First-principles data

Crystal & Space group & Theory & Remark & Result \\
\hline
Ir$_2$Al$_2$Sr$_4$SbAsO$_6$ & P4mm & DFT (PBEsol) & - & volume of the unit cell 245.1 Å³; number of formula units Z 1 \\
SnGe$_4$ & R$\bar{3}$m & DFT (PBEsol) & - & volume of the unit cell (hexagonal axes) 753.1 Å³; number of formula units Z 6 \\
MoNiMn$_2$O$_6$ & R3 & DFT (r2SCAN) & doubtful & volume of the conventional unit cell (hexagonal axes, 30 atoms) 309.8 Å³ \\
TaIr2Ga & I4/mmm & MS1 & - & cell volume 118.1 Å³; number of formula units Z 2 \\
Fe2NiB & I-4 & DFT (r2SCAN) & - & cell volume V (Z = 8) 308.8 Å³ \\
SnSSe & C2/m & PET-MAD-S 1.6+D3(BJ) (machine-learned potential) & - & unit cell volume (12 atoms) 294.5 Å³ \\
AuIrSr$_2$ & Fm$\bar{3}$m & DFT (PBE) & - & conventional cell volume 410.1 Å³; number of atoms in the cell 16 \\
Al$_3$RhNi & Cmcm & hybrid DFT (HSE06) & - & volume of the conventional unit cell (20 atoms) 263.1 Å³ \\